compound & space group & theory & unit cell volume [Å³] & number of formula units Z \\
\hline
Sc6SeTe8 & P3m1 & rev-vdW-DF2 & 433.6 & 1 \\